First-principles data

- Sn3Pb2Si3 [Amm2], at 1 GPa: LDA lowest ω<sub>opt</sub>(Γ) (< 0 if imaginary) 25.24 cm⁻¹